DFT results

Task: estimate the HSE06 result for Al3In3As2Sb4 [No. 156].
Answer: cell volume 359.0 Å³, number of atoms in the cell 12 and volume per atom 29.92 Å³

Q: What does r2SCAN+rVV10 give for C35H24N2O14Rh2 [No. 2]?
A: The cell volume is 837.0 Å³ and the number of atoms in the cell is 77.

Q: What does PBEsol give for inverse Heusler Mn2CoAl [F-43m] (remark: doubtful)?
A: The unit cell volume is 180.0 Å³, the number of formula units Z is 4 and the volume per atom is 11.25 Å³.

Task: estimate the PBE result for B2 GaRu [No. 221].
Answer: cell volume 27.72 Å³ and number of formula units Z 1

Task: estimate the MACE-MPA-0 (machine-learned potential) result for ScInO3 [No. 12].
Answer: unit cell volume 260.7 Å³, number of atoms in the cell 20 and volume per atom 13.04 Å³

Task: estimate the OFR2 result for Ni3Si [No. 221].
Answer: unit cell volume 41.43 Å³ and number of formula units Z 1

Task: estimate the vdW-DF3-opt2 result for In3Te2 [No. 166].
Answer: unit cell volume (hexagonal axes) 463.8 Å³ and number of formula units Z 3

Q: What does r2SCAN+D3(BJ) give for Sr4GeSeBr2 [No. 10]?
A: The unit cell volume is 264.0 Å³ and the number of formula units Z is 1.